Crystal  Symmetry  Case  Method  Remark  me* [m0]
Y6RhBr10  P-1  -  r2SCAN+rVV10  -  7.80
ThSe2Cl2  C2/m  -  HSE12  -  0.42
La3NOS2  C2/m  -  N12  -  1.24
GdCrPoO6  P-31c  -  DFT-r2SCAN  -  6.00
C10H6Cl2N2S2  P-1  at 3 GPa  PBEsol+D3(BJ)  -  0.68
CH8N4O4S  P-1  -  rVV10  doubtful  5.02
ordered Cs0.5Rb0.5BrI2  R-3m  -  r2SCAN+rVV10  -  0.77
BaSr2WN4  Pmn21  -  DFT-r2SCAN  -  0.86
ZrSi5N8  R-3m  -  DFT-PBEsol  -  0.47
C12H16ClN3O2S  P-1  -  r2SCAN+rVV10  -  3.50
ordered Sn0.5Ge0.5Se0.25Te0.75  Cm  -  DFT-PBEsol  doubtful: the gap is so narrow that the bands may be inverted  0.15
C20H8S2  P21/c  at 3 GPa  DFT (LDA)  -  3.16
CrPS3Te  C2/m  ultrathin sheet, 1L nanosheet  r2SCAN+rVV10  -  0.41
C13H20Br2O5  P1  -  r2SCAN+rVV10  -  5.50
NaPuW2O8  I-4  -  DFT-r2SCAN  -  21.00
C15H8BrNS2  P-1  -  r2SCAN+rVV10  -  4.90
CsKRb2Mg4As4  I4mm  -  AM05  -  0.14
Cu3In2RhO6  C2/m  -  WC  -  0.55
Sb4SiTe7  P-3m1  -  r2SCAN+rVV10  -  0.25
K3TeO3F3  R3  -  GAM  -  0.78
Ga2S2Te  I41md  +0.5% uniaxial strain along [100]  DFT-r2SCAN  doubtful  0.43
Cs2AgF8  C2/m  -  DFT-r2SCAN  -  4.10
zinc-blende CoO  F-43m  -  r2SCAN+U  -  0.39
melilite-type K2CoV2O7  -  -  r2SCAN+U  -  18.00